DFT results

With r²SCAN+rVV10, we obtain for amorphous La₂₀.₆Hf₁₄Ti₂.₂O₆₃.₂ (remark: a learned potential made the glass) a mass density of 7.205 g/cm3, a Young's modulus of elasticity of 94.159 GPa, an average cation coordination of 6.463, a mean bond length of 2.318 Å and a formation energy per atom of -3.732 eV per atom. Calculations on Fe₆BaK₂O₁₁ (space group P4bm, tetragonal) with r²SCAN+U yield a ρ of 3.84 g/cm3 and a decomposition energy ΔEd (compound minus competing phases) of 23 meV/atom. As measured, GeTe (R3m) has a density of 6.17 g/cm³ (single crystal, 298 K). With r²SCAN+D4, we obtain for GeTe (space group Cmc21) a ρ of 4.88 g/cm3 and a decomposition energy ΔEd (compound minus competing phases) of 134 meV/atom. Calculations on ZrAs2 (space group Pnma) with r²SCAN yield a ρ of 6.95 g/cm3, a decomposition energy ΔEd (compound minus competing phases) of -71 meV/atom, an E_coh per atom of 4.77 eV per atom and a DOS at EF of 0.12 per eV per atom. Calculations on BiAc₃S₃ (space group P2₁3, cubic) with r²SCAN+rVV10 yield a ρ of 7.91 g/cm3, a decomposition energy ΔEd (compound minus competing phases) of 82 meV/atom and an E_coh per atom of 5.44 eV per atom. With r²SCAN, we obtain for TiGe₇O₁₆ (space group Cmmm, orthorhombic) a ρ of 5.95 g/cm3, a decomposition energy ΔEd (compound minus competing phases) of 5 meV/atom and an E_coh per atom of 5.22 eV per atom. With r²SCAN+U, we obtain for BaMo₂P₄O₁₄ (space group C2/c, monoclinic) a ρ of 4.03 g/cm3 and a decomposition energy ΔEd (compound minus competing phases) of -23 meV/atom. With r²SCAN, we obtain for ZrMnAu2 (space group Fm-3m) a ρ of 12.21 g/cm3, a decomposition energy ΔEd (compound minus competing phases) of 65 meV/atom, an E_coh per atom of 4.41 eV per atom and a DOS at EF of 0.65 per eV per atom. With r²SCAN, we obtain for W11MoO36 (space group Pmmm) a ρ of 6.24 g/cm3. With r²SCAN, we obtain for Ti₃C₂N (space group Immm, orthorhombic) a ρ of 5.08 g/cm3, a decomposition energy ΔEd (compound minus competing phases) of -5 meV/atom, an E_coh per atom of 7.01 eV per atom and a DOS at EF of 0.25 per eV per atom. Calculations on Mn₃Li₂F₈ (space group R3̄m, rhombohedral) with r²SCAN+U yield a ρ of 3.42 g/cm3 and a decomposition energy ΔEd (compound minus competing phases) of 69 meV/atom. Calculations on Co₁₃Lu₃B₂ (space group Cmmm, orthorhombic) with r²SCAN yield a ρ of 9.68 g/cm3, a decomposition energy ΔEd (compound minus competing phases) of 45 meV/atom, an E_coh per atom of 5.01 eV per atom and a DOS at EF of 0.88 per eV per atom.